Within DFT-r2SCAN, LiZrPdTl (space group #215) is found to have a cell volume of 286.6 Å³ and a number of formula units Z of 4.
Mn3Cr2Si3O12 garnet was studied in r2SCAN+U, where its volume of the conventional unit cell equals 1635 Å³ and its number of atoms in the cell equals 160.